{"formula": "YWB4", "sg": "Pbam", "xc": "HSE06+SOC", "c-axis electrical conductivity per relaxation time σ/τ of the undoped material at room temperature [×10¹⁸ per Ω m s]": 0.0020, "c-axis electrical conductivity per relaxation time σ/τ of the undoped material at 600 K [×10¹⁸ per Ω m s]": 0.40, "c-axis electrical conductivity per relaxation time σ/τ of the undoped material at 900 K [×10¹⁸ per Ω m s]": 2.8}
{"formula": "CaBi2", "sg": "Cmcm", "xc": "r²SCAN+SOC", "remark": "The undoped crystal's own electrons and holes change the coefficient by 10 μV/K or more up to 10²¹ per cm³ at 300 K, up to 10²¹ at 600 K and up to 10²¹ at 900 K, and the second set's often at heavier doping and lower temperature too. Those values, of which some even have their sign reversed, hang on the overlap, and on giving electrons and holes the same relaxation time. r2SCAN can close a real gap", "undoped electrical conductivity over relaxation time at room temperature [×10¹⁸ per Ω m s]": 220, "undoped electrical conductivity over relaxation time at 600 K [×10¹⁸ per Ω m s]": 210, "undoped electrical conductivity over relaxation time at 900 K [×10¹⁸ per Ω m s]": 210}
{"formula": "ordered ZrTe0.5S1.5", "sg": "C2/m", "xc": "r²SCAN+SOC", "remark": "The undoped crystal's own electrons and holes change the coefficient by 10 μV/K or more up to 10¹⁹ per cm³ at 300 K, up to 10²⁰ at 600 K and up to 10²⁰ at 900 K, and the second set's often at heavier doping and lower temperature too. Those values hang on the gap, and on giving electrons and holes the same relaxation time. r2SCAN usually makes a gap too narrow. HSE06 gives these bands a gap of 0.39 eV", "undoped electrical conductivity over relaxation time at room temperature [×10¹⁸ per Ω m s]": 0.62, "undoped electrical conductivity over relaxation time at 600 K [×10¹⁸ per Ω m s]": 4.1, "undoped electrical conductivity over relaxation time at 900 K [×10¹⁸ per Ω m s]": 9.0}
{"formula": "C6H4CuN5", "sg": "P-1", "xc": "r²SCAN+SOC", "remark": "The holes are so heavy that they may hop rather than move in bands, which the calculation assumes", "intrinsic conductivity per unit relaxation time (σ/τ) along the best-conducting principal axis at T = 900 K [×10¹⁸ per Ω m s]": 6.4e-05, "second-largest principal value of intrinsic σ/τ at 900 K [×10¹⁸ per Ω m s]": 4.6e-05, "σ3/τ (undoped, 900 K) [×10¹⁸ per Ω m s]": 2.4e-05}
{"formula": "RhPSe", "sg": "P2_13", "xc": "HSE06+SOC", "undoped electrical conductivity over relaxation time at 900 K [×10¹⁸ per Ω m s]": 0.00055}
{"formula": "bismuth sulphide", "sg": "R-3m", "xc": "HSE06+SOC", "undoped electrical conductivity over relaxation time at room temperature [×10¹⁸ per Ω m s]": 7.5e-06, "undoped electrical conductivity over relaxation time at 600 K [×10¹⁸ per Ω m s]": 0.011, "undoped electrical conductivity over relaxation time at 900 K [×10¹⁸ per Ω m s]": 0.17}
{"formula": "NaBaP", "sg": "P-62m", "xc": "HSE06+SOC", "undoped electrical conductivity over relaxation time along the a axis at 900 K [×10¹⁸ per Ω m s]": 0.00015, "c-axis electrical conductivity per relaxation time σ/τ of the undoped material at 900 K [×10¹⁸ per Ω m s]": 0.00049}
{"formula": "bulk Janus 2H-molybdenum sulfoselenide", "xc": "r²SCAN+SOC", "remark": "The undoped crystal's own electrons and holes change the coefficient by 10 μV/K or more up to 10¹⁸ per cm³ at 900 K, and the second set's often at heavier doping and lower temperature too. Those values hang on the gap, and on giving electrons and holes the same relaxation time. r2SCAN usually makes a gap too narrow. HSE06 gives these bands a gap of 1.35 eV", "undoped electrical conductivity over relaxation time along the a axis at 600 K [×10¹⁸ per Ω m s]": 0.0010, "undoped electrical conductivity over relaxation time along the a axis at 900 K [×10¹⁸ per Ω m s]": 0.041, "c-axis electrical conductivity per relaxation time σ/τ of the undoped material at 600 K [×10¹⁸ per Ω m s]": 0.00088, "c-axis electrical conductivity per relaxation time σ/τ of the undoped material at 900 K [×10¹⁸ per Ω m s]": 0.033}